DFT results

Zn₈Se₇S in #216 | DFT-r2SCAN | compression modulus: 67 GPa
Nb5Mo3 in P4/mmm | DFT-r2SCAN | compression modulus: 208 GPa
V4Mn2CoSi in R-3m | DFT-r2SCAN | compression modulus: 117 GPa
AuIn₅S₈ in #216 | DFT-r2SCAN | compression modulus: 77 GPa